First-principles data

Formula & Space group & Method & Remark & Result \\
\hline
LaInS3 & Pnma & HSE06+SOC & - & intrinsic b-axis thermopower at 900 K -471 uV/K; intrinsic c-axis thermopower at 900 K -930 uV/K \\
BaSiTe3 & P-1, triclinic & HSE06+SOC & - & S (undoped, 900 K) 1 uV/K \\
Bi4TeS5 & C2/m, monoclinic & HSE06+SOC & - & undoped Seebeck coefficient along the best-conducting direction at 300 K -393 uV/K; undoped Seebeck coefficient along the best-conducting direction at 600 K -270 uV/K; undoped Seebeck coefficient along the best-conducting direction at 900 K -212 uV/K; undoped Seebeck coefficient along the second-best conducting direction at 300 K -392 uV/K; undoped Seebeck coefficient along the second-best conducting direction at 600 K -288 uV/K; undoped Seebeck coefficient along the second-best conducting direction at 900 K -236 uV/K \\
Mg2HgZnSe4 (magnesium mercury zinc selenide) & I-42m, tetragonal & r2SCAN+SOC & - & S (undoped, 900 K) -628 uV/K \\
Cs2Te3 (cesium telluride) & Cmc2_1, orthorhombic & HSE06+SOC & - & a-axis Seebeck coefficient αa (undoped, T = 600 K) -706 uV/K; a-axis Seebeck coefficient αa (undoped, T = 900 K) -511 uV/K; intrinsic c-axis thermopower at 600 K -651 uV/K; intrinsic c-axis thermopower at 900 K -492 uV/K \\
TaRuAs & F-43m & r2SCAN+SOC & The undoped crystal's own electrons and holes change the coefficient by 10 μV/K or more up to 10¹⁹ per cm³ at 900 K, and the second set's often at heavier doping and lower temperature too. Those values hang on the gap, and on giving electrons and holes the same relaxation time. r2SCAN usually makes a gap too narrow. HSE06 gives these bands a gap of 1.32 eV & S (undoped, 600 K) -253 uV/K; S (undoped, 900 K) -168 uV/K \\
rhombohedral Sb2Se3 & R-3m & HSE06+SOC & - & a-axis Seebeck coefficient αa (undoped, T = 300 K) -136 uV/K; a-axis Seebeck coefficient αa (undoped, T = 600 K) -74 uV/K; intrinsic c-axis thermopower at 300 K 80 uV/K; intrinsic c-axis thermopower at 600 K 110 uV/K; intrinsic c-axis thermopower at 900 K 172 uV/K \\
CuInSnS4 thiospinel & Imma, orthorhombic & HSE06+SOC & - & S (undoped, 900 K) -411 uV/K \\
SrCaSn intermetallic & Pnma, orthorhombic & HSE06+SOC & - & S (undoped, 300 K) -348 uV/K; S (undoped, 600 K) -245 uV/K; S (undoped, 900 K) -213 uV/K \\
Sr2CaAl2As4 (strontium calcium aluminum arsenide) & C2/m, monoclinic & r2SCAN+SOC & The undoped crystal's own electrons and holes change the coefficient by 10 μV/K or more up to 10¹⁸ per cm³ at 600 K and up to 10¹⁹ at 900 K, and the second set's often at heavier doping and lower temperature too. Those values, of which some even have their sign reversed, hang on the gap, and on giving electrons and holes the same relaxation time. r2SCAN usually makes a gap too narrow. HSE06 gives these bands a gap of 0.78 eV & S (undoped, third-best conducting axis, 300 K) 225 uV/K; S (undoped, third-best conducting axis, 600 K) 168 uV/K; S (undoped, third-best conducting axis, 900 K) 138 uV/K \\
AgTaS3 (silver tantalum sulfide) & Cmcm, orthorhombic & r2SCAN+SOC & The undoped crystal's own electrons and holes change the coefficient by 10 μV/K or more up to 10¹⁹ per cm³ at 300 K, up to 10²⁰ at 600 K and up to 10²⁰ at 900 K, and the second set's often at heavier doping and lower temperature too. Those values hang on the gap, and on giving electrons and holes the same relaxation time. r2SCAN usually makes a gap too narrow. HSE06 gives these bands a gap of 0.41 eV & S (undoped, 300 K) 29 uV/K; S (undoped, 600 K) 28 uV/K; S (undoped, 900 K) 27 uV/K \\
Zn2SnGeP4 & I-4, tetragonal & r2SCAN+SOC & - & a-axis Seebeck coefficient αa (undoped, T = 900 K) -88 uV/K; intrinsic c-axis thermopower at 900 K -18 uV/K \\
Ag2As3 & C2/m & r2SCAN+SOC & The undoped crystal's own electrons and holes change the coefficient by 10 μV/K or more up to 10¹⁹ per cm³ at 600 K and up to 10²⁰ at 900 K, and the second set's often at heavier doping and lower temperature too. Those values, of which some even have their sign reversed, hang on the gap, and on giving electrons and holes the same relaxation time. r2SCAN usually makes a gap too narrow. HSE06 gives these bands a gap of 0.75 eV & S (undoped, third-best conducting axis, 300 K) 146 uV/K; S (undoped, third-best conducting axis, 600 K) 46 uV/K; S (undoped, third-best conducting axis, 900 K) -17 uV/K \\
Ca2Sb & I4/mmm & r2SCAN+SOC & The undoped crystal's own electrons and holes change the coefficient by 10 μV/K or more up to 10²⁰ per cm³ at 300 K, up to 10²¹ at 600 K and up to 10²¹ at 900 K, and the second set's often at heavier doping and lower temperature too. Those values, of which some even have their sign reversed, hang on the gap, and on giving electrons and holes the same relaxation time. r2SCAN usually makes a gap too narrow. HSE06 gives these bands a gap of 0.43 eV & S (undoped, 300 K) -61 uV/K; S (undoped, 600 K) -73 uV/K; S (undoped, 900 K) -84 uV/K \\
CuGeON & Pmc2_1, orthorhombic & r2SCAN+SOC & The undoped crystal's own electrons and holes change the coefficient by 10 μV/K or more up to 10¹⁸ per cm³ at 900 K, and the second set's often at heavier doping and lower temperature too. Those values hang on the gap, and on giving electrons and holes the same relaxation time. r2SCAN usually makes a gap too narrow. HSE06 gives these bands a gap of 2.30 eV & S (undoped, 600 K) -399 uV/K; S (undoped, 900 K) -280 uV/K \\
In2SnS (indium tin sulfide) & I-42d, tetragonal & HSE06+SOC & - & a-axis Seebeck coefficient αa (undoped, T = 300 K) -322 uV/K; a-axis Seebeck coefficient αa (undoped, T = 600 K) -162 uV/K; a-axis Seebeck coefficient αa (undoped, T = 900 K) -124 uV/K; intrinsic c-axis thermopower at 300 K -337 uV/K; intrinsic c-axis thermopower at 600 K -162 uV/K; intrinsic c-axis thermopower at 900 K -121 uV/K \\
Zr6O11 (zirconium oxide) & Pmm2, orthorhombic & r2SCAN+SOC & The undoped crystal's own electrons and holes change the coefficient by 10 μV/K or more up to 10¹⁸ per cm³ at 600 K and up to 10¹⁹ at 900 K, and the second set's often at heavier doping and lower temperature too. Those values hang on the gap, and on giving electrons and holes the same relaxation time. r2SCAN usually makes a gap too narrow. HSE06 gives these bands a gap of 1.15 eV & S (undoped, 600 K) 4 uV/K \\
SrSnOTe & Pnma & r2SCAN+SOC & - & a-axis Seebeck coefficient αa (undoped, T = 600 K) -528 uV/K; a-axis Seebeck coefficient αa (undoped, T = 900 K) -330 uV/K; intrinsic b-axis thermopower at 600 K 276 uV/K; intrinsic b-axis thermopower at 900 K 195 uV/K; intrinsic c-axis thermopower at 600 K 804 uV/K; intrinsic c-axis thermopower at 900 K 370 uV/K \\
Tl2SiSe3 & P-1, triclinic & HSE06+SOC & - & undoped Seebeck coefficient along the best-conducting direction at 900 K 186 uV/K; undoped Seebeck coefficient along the second-best conducting direction at 900 K -20 uV/K; S (undoped, third-best conducting axis, 900 K) -806 uV/K \\
cementite-type Pd3Si & - & r2SCAN+SOC & The undoped crystal's own electrons and holes change the coefficient by 10 μV/K or more up to 10²¹ per cm³ at 300 K, up to 10²¹ at 600 K and up to 10²¹ at 900 K, and the second set's often at heavier doping and lower temperature too. Those values, of which some even have their sign reversed, hang on the overlap, and on giving electrons and holes the same relaxation time & S (undoped, 300 K) -7 uV/K; S (undoped, 600 K) -1 uV/K; S (undoped, 900 K) 4 uV/K \\
Pt2SeS & P-4m2, tetragonal & HSE06+SOC & - & a-axis Seebeck coefficient αa (undoped, T = 900 K) -82 uV/K; intrinsic c-axis thermopower at 900 K -259 uV/K \\
GeIr2Se5 & P2/m, monoclinic & HSE06+SOC & - & S (undoped, 900 K) -256 uV/K \\
Ga3AsS3 & Cm, monoclinic & HSE06+SOC & - & undoped Seebeck coefficient along the best-conducting direction at 900 K -149 uV/K; undoped Seebeck coefficient along the second-best conducting direction at 900 K -1035 uV/K; S (undoped, third-best conducting axis, 900 K) -670 uV/K \\
CaB2C2 & I4/mcm, tetragonal & HSE06+SOC & - & a-axis Seebeck coefficient αa (undoped, T = 600 K) 155 uV/K; a-axis Seebeck coefficient αa (undoped, T = 900 K) 92 uV/K; intrinsic c-axis thermopower at 600 K -226 uV/K; intrinsic c-axis thermopower at 900 K -150 uV/K \\